{"compound": "GaIn3P4", "space_group": "P-43m, #215", "system": "O_P defect", "method": "r²SCAN with HSE06 band edges", "donor level (0/+) above E_v [eV]": 1.20, "donor level (0/+) below E_c [eV]": 0.37, "acceptor level (−/0) above E_v [eV]": 1.26, "acceptor level (−/0) below E_c [eV]": 0.31}
{"compound": "ZrP2S6", "space_group": "P42/m, #84", "system": "N_S defect, site 8k at 0.21 0.31 0.18", "method": "r²SCAN with HSE06 band edges", "remark": "further charges may be stable", "transition level (−/+) above E_v [eV]": 0.71, "transition level (−/+) below E_c [eV]": 1.80}
{"compound": "AgInTeSe", "space_group": "Cc", "system": "Fe on In's site", "method": "HSE06 hybrid DFT", "acceptor level (−/0) above E_v [eV]": 0.37, "acceptor level (−/0) below E_c [eV]": 0.55}
{"compound": "CuAlBr4", "space_group": "P-42c", "system": "Si on Al's site", "method": "r²SCAN+rVV10 with HSE06 band edges", "donor level (0/+) above E_v [eV]": 2.13, "donor level (0/+) below E_c [eV]": 1.86, "acceptor level (−/0) above E_v [eV]": 2.32, "acceptor level (−/0) below E_c [eV]": 1.66}
{"compound": "Mg2TeSe", "space_group": "I-42d, #122", "system": "Se_i defect", "method": "r²SCAN+rVV10 with HSE06 band edges", "remark": "further charges may be stable", "donor level (0/+) above E_v [eV]": 0.60, "donor level (0/+) below E_c [eV]": 2.67, "transition level (2−/0) above E_v [eV]": 2.56, "transition level (2−/0) below E_c [eV]": 0.71}
{"compound": "silicon diselenide", "space_group": "I-42d, #122", "system": "Si_Se defect", "method": "HSE06 hybrid DFT", "double donor level (+/2+) above E_v [eV]": 0.60, "double donor level (+/2+) below E_c [eV]": 2.67, "donor level (0/+) above E_v [eV]": 0.85, "donor level (0/+) below E_c [eV]": 2.43, "acceptor level (−/0) above E_v [eV]": 1.92, "acceptor level (−/0) below E_c [eV]": 1.36}
{"compound": "Li8Nb2O9", "space_group": "P-1", "system": "O vacancy, site 2i at 0.42 0.36 0.06", "method": "r²SCAN with HSE06 band edges", "remark": "further charges may be stable", "double donor level (+/2+) above E_v [eV]": 3.73, "donor level (0/+) above E_v [eV]": 4.29}
{"compound": "monoclinic hafnium oxide", "space_group": "P21/c, #14", "system": "H_i-Y_Hf complex", "method": "HSE06 hybrid DFT", "donor level (0/+) above E_v [eV]": 0.27, "donor level (0/+) below E_c [eV]": 5.42, "transition level (2−/0) above E_v [eV]": 4.29, "transition level (2−/0) below E_c [eV]": 1.39}
{"compound": "Be2ZnS3", "space_group": "Fdd2, #43", "system": "F_S defect, site 16b at 0.02 0.42 0.62", "method": "HSE06 hybrid DFT", "transition level (−/+) above E_v [eV]": 2.75, "transition level (−/+) below E_c [eV]": 1.35}
{"compound": "monocalcium aluminate", "space_group": "P21/m, #11", "system": "H_i defect", "method": "r²SCAN with HSE06 band edges", "transition level (−/+) above E_v [eV]": 3.91, "transition level (−/+) below E_c [eV]": 2.97}
{"compound": "Mg2HgTe3", "space_group": "Cc", "system": "interstitial Te", "method": "r²SCAN+rVV10 with HSE06 band edges", "remark": "further charges may be stable", "triple donor level (2+/3+) above E_v [eV]": 0.04, "triple donor level (2+/3+) below E_c [eV]": 2.04, "transition level (0/2+) above E_v [eV]": 0.36, "transition level (0/2+) below E_c [eV]": 1.72}
{"compound": "HgCu2SiTe3S", "space_group": "Cm, #8", "system": "Al_Si defect", "method": "r²SCAN+rVV10 with HSE06 band edges", "acceptor level (−/0) above E_v [eV]": 0.02, "acceptor level (−/0) below E_c [eV]": 0.77}